- magnesium tetraboride (MgB4) (#62): AMSET without the carriers' screening of phonons (r²SCAN's bands fitted to HSE06's, with spin-orbit coupling) POP share of the total electron scattering rate at 600 K (pure crystal) 97 %, ratio of the maximum n-type power factor along the best axis to the worst-axis power factor at the same carrier concentration (AMSET, 600 K) 8.4, AMSET power factor at 600 K and optimal electron doping along the most favourable axis 64.8 μW/(cm K²), electrical conductivity at an electron concentration of 10¹⁹ cm⁻³ and 600 K (AMSET) 37 S/cm, μ_e (n = 10¹⁹ cm⁻³, 600 K, AMSET) 23 cm²/(V s)
- Ca4MgPd3 (#140): r²SCAN reflectivity for light of wavelength 450 nm 46 %, reflectivity for light of wavelength 550 nm 57 %, reflectivity for light of wavelength 633 nm 64 %, reflectivity for light of wavelength 650 nm 65 %
- dimagnesium cobalt pentahydride (Mg2CoH5) (#129): r²SCAN ε(0) 18
- nitryl fluoride (NO2F) (#41), (113)-oriented surface: r²SCAN+rVV10 surface formation energy 0.1 J/m²
- altaite (lead monotelluride), T = 300 K: r²SCAN+rVV10 upper cut-off frequency enclosing 50% of the integrated spectral thermal conductivity κ(ω) for 100 nm grains 44 cm-1, upper cut-off frequency enclosing 90% of the integrated spectral thermal conductivity κ(ω) for 100 nm grains 87 cm-1
- GaN, Pd migration by the interstitial mechanism, wurtzite, charge +2, unpaired electrons: 2: CCSD(T) embedded in RPA+ (remark: If the spin changes on the way, to 0 unpaired electrons, the barrier in r2SCAN could be as low as 0.41 eV; If the spin changes on the way, to 0 unpaired electrons, the barrier in HSE06 could be as low as 0.44 eV; The program warned of embedding_open_shell_cut; this method missed its lab check) diffusion barrier in the (0 0 1) plane 0.71 eV
- HfZr2Pd (P4/mmm), Cu substituting for Pd, 1 in 8: r²SCAN DOS near E_F (about ±0.4 eV) 0.898 states/eV per atom
- silver fluoroborate (AgBF4) (#62), (100)-oriented surface, terminated by F over Ag: r²SCAN change in distance of the outermost F atoms from the slab midplane on relaxation 0.19 Å
- antifluorite dilithium telluride: r²SCAN bulk modulus B_0 27 GPa
- Nb2PtRuSn2(110) surface (#122), terminated by Nb2PtRuSn2 over Nb2PtRuSn2: r²SCAN azimuthally averaged tensile surface stress 2.1 N/m
- SeTeZn2 (#156): HSE06 + spin-orbit coupling equilibrium electron-hole pair density of the undoped crystal at 600 K 8.3e+13 cm^-3, equilibrium electron-hole pair density of the undoped crystal at 900 K 8.6e+15 cm^-3
- CoIr5 (#38), parallel magnetic moments: GGA-PBEsol theoretical energy gap 0.0 eV
- vulcanite CuTe (Pmmn), no spin: r²SCAN+rVV10 mass density 6.95 g/cm3, crystal binding energy relative to isolated atoms 3.37 eV per atom, N(E_F) 0.354 per eV per atom [experiment: CuTe (Pmmn): cohesive energy = 578 kJ/mol (heats of formation); CuTe (orthorhombic, Pmmn): density = 7.09 g/cm³ (298 K)]
- Ca2O8Pd3 (#12): r²SCAN shifted to the HSE06 gap refractive index along a* (λ = 589 nm) 2.40, refractive index for 589 nm light polarised parallel to the c-axis 2.63, refractive index at 589 nm for light polarized along b 2.65
- indium orthoniobate (InNbO4) (#12), In_i defect: r²SCAN with HSE06 band edges (remark: further charges may be stable) no-phonon line energy for electron trapping by the defect in charge state +2 2.68 eV, d_FC (electron capture, initial charge state +2) 1.27 eV, mean phonon energy of the q → q − 1 electron-capture transition with q = +2 43 meV, lower bound on the Huang–Rhys factor S for electron capture in charge state +2 29.6, configuration-coordinate crossing-point barrier for electron capture by the +2 charge state 0.39 eV, vertical emission energy for radiative electron capture by the +2 state 1.41 eV
- FeNi5Pd12 (#65): r²SCAN Ni–Pd nearest-neighbor distance 2.57 Å, Fe–Pd nearest-neighbor distance 2.59 Å
- Au6Cu5Hf (#71): r²SCAN plasma frequency ω_p 5.12 eV, square root of the mean-square Fermi velocity 7.22 ×10⁵ m/s, ρλ 14.2 ×10⁻¹⁶ Ω m², lowest plasma frequency ω_p 3.66 eV, maximum plasma energy ħω_p 5.90 eV, ρ × λ (best axis) 11.4 ×10⁻¹⁶ Ω m²
- AsCsCuRb (#40): r²SCAN+rVV10 magnitude of the Rb quadrupole coupling constant 10.2 MHz, highest Rb NQR frequency 5.15 MHz, principal EFG component V_zz at the Cu site -9.36 ×10²¹ V/m², copper electric field gradient (EFG) asymmetry parameter 0.10, magnitude of the Cu quadrupole coupling constant 49.8 MHz, highest Cu NQR frequency 24.9 MHz
- NiSiO3 (C2/c), (110) surface, ending in O over Ni and O: r²SCAN+U surface formation energy 1.1 J/m²
- LiO6Ru2 (#136): r²SCAN maximum atomic magnetic moment μ_max 0.76 μ_B, saturation magnetisation μ_0M_s 0.00 T, abs(P(E_F)) 0.00 %, energy of the lowest non-ferromagnetic order relative to the ferromagnetic state -42 meV per magnetic atom
- BeAs2 (C2/c), (110) surface, ending in 2 As over BeAs: r²SCAN change in distance of the outermost As atoms from the slab midplane on relaxation 0.17 Å
- I6K3Sb (#14): r²SCAN+rVV10 V/N 42 Å^3/atom
- Y5Zn4Zr (#123): r²SCAN shear modulus G 33.0 GPa, E 84.0 GPa, Poisson's ratio 0.27, mass density 5.57 g/cm3, hydrostatic bulk modulus 62.0 GPa, universal elastic anisotropy index 0.86
- Au2Ba8PdPt (#10): r²SCAN plasma frequency ω_p 1.98 eV, square root of the mean-square Fermi velocity 3.57 ×10⁵ m/s, ρλ 46.1 ×10⁻¹⁶ Ω m², lowest plasma frequency ω_p 1.92 eV, maximum plasma energy ħω_p 2.09 eV, ρ × λ (best axis) 42.1 ×10⁻¹⁶ Ω m²
- Li2BiSbSe4 (P2/m), 121Sb Mössbauer spectrum: r²SCAN Sb Mössbauer isomer shift with respect to InSb -8.34 mm/s, quadrupolar coupling constant at the Sb nucleus -0.62 mm/s, principal EFG component V_zz at the Sb site 1.41 ×10²¹ V/m², antimony electric field gradient (EFG) asymmetry parameter 0.22
- cubic Al(100) on top of cubic ZnCr2O4(100): r²SCAN+rVV10 with HSE06 band edges (remark: this method failed a lab check: a barrier's change between two metals on one substrate) Schottky barrier to the conduction band 1.83 eV, Schottky barrier to the valence band 2.43 eV
- Pt4Cu3Ga (I4/mmm): r²SCAN N(E_F) including spin-orbit coupling 0.38 per eV per atom
- (NH4)2Nd2(CO3)(C2O4)3·2H2O (#2): r²SCAN+rVV10 (remark: 4f levels left out) ΔE_hull 29 meV per atom, mass density 2.90 g/cm3
- F6GeNi (#163): r²SCAN+U shear modulus G 44.4 GPa, E 107 GPa, Poisson's ratio 0.21, mass density 4.59 g/cm3, hydrostatic bulk modulus 59.1 GPa, universal elastic anisotropy index 0.61
- Ag4Al3(110) surface (#71): r²SCAN electron work function 4.5 eV
- Pd2Sc3Zn7 (#166): r²SCAN electronic density of states at the Fermi level N(E_F) 0.63 per eV per atom
- C2Co3Cr6NiSi2 (#166), double counting: fixed, bands: r2scan, kelvin: 600: r²SCAN+DMFT at 600 K with a fixed double counting, paramagnetic DMFT-calculated electronic gap of the paramagnet 0.0 eV